## ZrIr (space group Cmcm)
r2SCAN results
max. phonon frequency: 270 cm⁻¹
mean phonon frequency: 140 cm⁻¹
Θ_D from the first moment of the phonon DOS: 268 K
largest phonon band gap: 0 cm⁻¹
zero-point energy: 26.0 meV/atom
specific heat c_v at 298 K: 0.169 J/(g K)

## OsLa₂LiO₆ (space group P2₁/c, #14)
r2SCAN results
max. phonon frequency: 709 cm⁻¹
mean phonon frequency: 320 cm⁻¹
Θ_D from the first moment of the phonon DOS: 614 K
largest phonon band gap: 26 cm⁻¹
zero-point energy: 59.5 meV/atom
specific heat c_v at 298 K: 0.349 J/(g K)

## GeO (space group Pmn21)
r2SCAN+rVV10 results
max. phonon frequency: 705 cm⁻¹
maximum ω_LO(Γ): 705 cm⁻¹
mean phonon frequency: 293 cm⁻¹
Θ_D from the first moment of the phonon DOS: 562 K
largest phonon band gap: 26 cm⁻¹
zero-point energy: 54.5 meV/atom

## ZrCrO₄ (space group P2/c, #13)
r2SCAN+U results
max. phonon frequency: 796 cm⁻¹
mean phonon frequency: 397 cm⁻¹
Θ_D from the first moment of the phonon DOS: 762 K
largest phonon band gap: 0 cm⁻¹
zero-point energy: 73.9 meV/atom
specific heat c_v at 298 K: 0.527 J/(g K)

## ZnGeO3 (space group C2/c)
r2SCAN results
max. phonon frequency: 879 cm⁻¹
maximum ω_LO(Γ): 864 cm⁻¹
mean phonon frequency: 377 cm⁻¹
Θ_D from the first moment of the phonon DOS: 723 K
largest phonon band gap: 107 cm⁻¹
zero-point energy: 70.1 meV/atom

## SrS (space group Pm3̄m, #221)
r2SCAN results
max. phonon frequency: 272 cm⁻¹
maximum ω_LO(Γ): 272 cm⁻¹
mean phonon frequency: 140 cm⁻¹
Θ_D from the first moment of the phonon DOS: 268 K
largest phonon band gap: 0 cm⁻¹
zero-point energy: 25.9 meV/atom
experiment: SrS (Fm-3m): zone-centre LO phonon = 282 cm⁻¹

## Ca₅Si₃ (space group I4/mcm, #140)
r2SCAN results
remark: may be too low, without LO-TO splitting
max. phonon frequency: 387 cm⁻¹

## CdZr4(PO4)6 (space group R-3)
r2SCAN results
max. phonon frequency: 1266 cm⁻¹
maximum ω_LO(Γ): 1266 cm⁻¹
mean phonon frequency: 485 cm⁻¹
Θ_D from the first moment of the phonon DOS: 930 K
largest phonon band gap: 282 cm⁻¹
zero-point energy: 90.2 meV/atom

## chalcopyrite ZnSiN₂
r2SCAN results
max. phonon frequency: 1020 cm⁻¹
maximum ω_LO(Γ): 1020 cm⁻¹
mean phonon frequency: 503 cm⁻¹
Θ_D from the first moment of the phonon DOS: 964 K
largest phonon band gap: 46 cm⁻¹
zero-point energy: 93.5 meV/atom

## CrPrTeO₆ (space group P3̄1c, #163)
r2SCAN+U results
max. phonon frequency: 736 cm⁻¹
mean phonon frequency: 386 cm⁻¹
Θ_D from the first moment of the phonon DOS: 741 K
largest phonon band gap: 69 cm⁻¹
zero-point energy: 71.9 meV/atom
specific heat c_v at 298 K: 0.395 J/(g K)

## Ru₂EuAs₂ (space group I4/mmm, #139)
r2SCAN results
max. phonon frequency: 284 cm⁻¹
mean phonon frequency: 166 cm⁻¹
Θ_D from the first moment of the phonon DOS: 318 K
largest phonon band gap: 29 cm⁻¹
zero-point energy: 30.8 meV/atom
specific heat c_v at 298 K: 0.232 J/(g K)

## Sn₂FeF₆ (space group P1̄, #2)
r2SCAN+U+rVV10 results
max. phonon frequency: 453 cm⁻¹
maximum ω_LO(Γ): 453 cm⁻¹
mean phonon frequency: 205 cm⁻¹
Θ_D from the first moment of the phonon DOS: 393 K
largest phonon band gap: 0 cm⁻¹
zero-point energy: 38.1 meV/atom

## pyrite-type PbO2 (space group Pa-3)
r2SCAN results
remark: may be too low, without LO-TO splitting
max. phonon frequency: 570 cm⁻¹

## AlRbSe₂ (space group Fddd, #70)
r2SCAN+rVV10 results
max. phonon frequency: 456 cm⁻¹
mean phonon frequency: 160 cm⁻¹
Θ_D from the first moment of the phonon DOS: 307 K
largest phonon band gap: 77 cm⁻¹
zero-point energy: 29.8 meV/atom
specific heat c_v at 298 K: 0.342 J/(g K)

## BiSr₃As (space group Pmmn, #59)
r2SCAN+rVV10 results
max. phonon frequency: 184 cm⁻¹
maximum ω_LO(Γ): 184 cm⁻¹
mean phonon frequency: 99 cm⁻¹
Θ_D from the first moment of the phonon DOS: 191 K
largest phonon band gap: 0 cm⁻¹
zero-point energy: 18.5 meV/atom

## YTeO₄F (space group C2/m, #12)
r2SCAN results
max. phonon frequency: 919 cm⁻¹
maximum ω_LO(Γ): 919 cm⁻¹
mean phonon frequency: 336 cm⁻¹
Θ_D from the first moment of the phonon DOS: 644 K
largest phonon band gap: 272 cm⁻¹
zero-point energy: 62.4 meV/atom

## Bi₂Au₃K₂Fr (space group R3̄m, #166)
r2SCAN+rVV10 results
max. phonon frequency: 167 cm⁻¹
maximum ω_LO(Γ): 167 cm⁻¹
mean phonon frequency: 73 cm⁻¹
Θ_D from the first moment of the phonon DOS: 140 K
largest phonon band gap: 18 cm⁻¹
zero-point energy: 13.5 meV/atom

## KTeOF₃ (space group P2₁, #4)
r2SCAN results
max. phonon frequency: 871 cm⁻¹
maximum ω_LO(Γ): 871 cm⁻¹
mean phonon frequency: 248 cm⁻¹
Θ_D from the first moment of the phonon DOS: 475 K
largest phonon band gap: 270 cm⁻¹
zero-point energy: 46.0 meV/atom

## La3Pt4Zn4 (space group Immm)
r2SCAN results
max. phonon frequency: 198 cm⁻¹
mean phonon frequency: 106 cm⁻¹
Θ_D from the first moment of the phonon DOS: 204 K
largest phonon band gap: 0 cm⁻¹
zero-point energy: 19.8 meV/atom
specific heat c_v at 298 K: 0.183 J/(g K)

## CrCoCuO₄ (space group P4₁22, #91)
r2SCAN+U results
remark: may be too low, without LO-TO splitting
max. phonon frequency: 667 cm⁻¹

## BiScS2 (space group P1)
r2SCAN+rVV10 results
max. phonon frequency: 383 cm⁻¹
maximum ω_LO(Γ): 383 cm⁻¹

## Mg2NiCr3S8 (space group R-3m)
r2SCAN results
remark: may be too low, without LO-TO splitting
max. phonon frequency: 412 cm⁻¹

## InBiK₂Br₆ (space group R3, #146)
r2SCAN+rVV10 results
max. phonon frequency: 168 cm⁻¹
maximum ω_LO(Γ): 168 cm⁻¹

## NaYCO₃F₂ (space group Pnma, #62)
r2SCAN results
max. phonon frequency: 1653 cm⁻¹
maximum ω_LO(Γ): 1653 cm⁻¹
mean phonon frequency: 432 cm⁻¹
Θ_D from the first moment of the phonon DOS: 828 K
largest phonon band gap: 306 cm⁻¹
zero-point energy: 80.3 meV/atom